Computed values

Calculations on tetragonal yttrium orthoniobate (space group I4$_{1}$/a, tetragonal) with MACE-MPA-0 (machine-learned potential) yield a unit cell volume of 311.2 Å³, a number of formula units Z of 4 and a volume per atom of 12.97 Å³.